| formula | space group | functional | remark | result |
|---|---|---|---|---|
| Cs₂InBiI₆ (cesium indium bismuth iodide) | No. 148 | LDA (VWN) | - | computed band gap 0.91 eV |
| amorphous HfSiO₄–crystalline MoTiC₂ interface, with 7 O/nm² at the interface | - | DFT-r2SCAN | a learned potential made the glass | workfunction of the detached gate metal 5.391 eV |
| Co₃Ni₁₂Ir intermetallic | No. 123 | DFT-r2SCAN | - | bare plasma frequency ω_pl 5.04 eV; root mean square (RMS) electron velocity on the Fermi surface 3.14 ×10⁵ m/s; product of electrical resistivity ρ and carrier mean free path λ 8.34 ×10⁻¹⁶ Ω m²; ω_p,min 4.79 eV; ω_p,max 5.17 eV; ρλ product along the best axis 7.98 ×10⁻¹⁶ Ω m² |
| Ba₃CaSb₂ (barium calcium antimonide) | No. 71 | r2SCAN+rVV10 | - | heat of formation -1.09 eV/atom |